Simulation summary

[r²SCAN] HfMoO4 [P21]: volume of the unit cell (Z = 2) = 130.6 Å³
[PBEsol] F4KMnNa [I4mm, #107]: cell volume = 213.4 Å³, number of atoms in the cell = 14
[rev-vdW-DF2] Ge2SbGaSe5 [P3m1]: unit-cell volume = 211.7 Å³, number of atoms in the cell = 9
[MACE-MPA-0 (machine-learned potential)] Cu2SbSn [R-3m, #166]: cell volume V (hexagonal axes) = 242.7 Å³, number of formula units Z = 3
[HSE06] LiMg2AlSe4 [I-4]: volume of the conventional unit cell (Z = 2) = 394.5 Å³
[PET-OMAD-S (machine-learned potential)] RuSbS [P21/c]: conventional cell volume (12 atoms) = 216.7 Å³
[MACE-MPA-0+D3(BJ) (machine-learned potential)] In3GaSb4 [P-43m]: unit-cell volume (8 atoms) = 265.1 Å³
[SCAN+rVV10] TeZr [I4_1md, #109]: cell volume V = 191.0 Å³, number of formula units Z = 4
[LDA] GaO4Sr2 [I4/mmm, #139]: unit cell volume = 182.1 Å³, number of formula units Z = 2
[HSE12] Cu2NiSn4 [C2/m, #12]: cell volume = 265.5 Å³, number of formula units Z = 2, volume per atom = 18.96 Å³
[r²SCAN] As2Co4Mg [P4_2/mnm, #136]: unit cell volume (Z = 2) = 186.6 Å³
[r²SCAN] L12 Mn3Sb [Pm-3m, #221]: conventional cell volume (4 atoms) = 65.04 Å³, volume per atom = 16.26 Å³
[TM] C4Ta3Zr [P-6m2, #187]: unit cell volume (Z = 1) = 91.35 Å³
[HSE06] Ruddlesden–Popper Li2Nb2O7Sr [I4/mmm, #139]: cell volume V = 281.8 Å³, number of atoms in the cell = 24
[PBEsol] AgAuPbO2 [C2/c]: unit cell volume = 344.5 Å³, number of formula units Z = 4, volume per atom = 17.23 Å³
[PBEsol] KDyTe2 [R-3m]: cell volume (hexagonal axes) = 413.2 Å³, number of formula units Z = 3
[SevenNet-l3i5 (machine-learned potential)] B2 CdAu [Pm-3m]: volume of the conventional unit cell = 39.29 Å³, number of formula units Z = 1, volume per atom = 19.64 Å³
[PBEsol] CSi2 [P3m1, #156]: cell volume V = 151.3 Å³, number of atoms in the cell = 12
[HSE06] NiSn4 [P3121]: unit cell volume = 340.3 Å³, number of formula units Z = 3, volume per atom = 22.69 Å³
[PET-MAD-S 1.6+D3(BJ) (machine-learned potential)] BeSe [P4/nmm, #129]: unit-cell volume = 73.58 Å³, number of formula units Z = 2
[PET-OMat-S (machine-learned potential)] MnP-type GeNi: conventional cell volume (Z = 4) = 109.1 Å³, volume per atom = 13.64 Å³
[r²SCAN] Be2(BO3)Cl [R-3c]: conventional cell volume (hexagonal axes) = 529.2 Å³, number of atoms in the cell = 42, volume per atom = 12.60 Å³
[HSEsol] K2PdS2 [Cmc21]: volume of the conventional unit cell (20 atoms) = 483.4 Å³
[MACE-MPA-0 (machine-learned potential)] LaLu2O7Ta [Cmcm, #63]: volume of the unit cell (Z = 4) = 594.4 Å³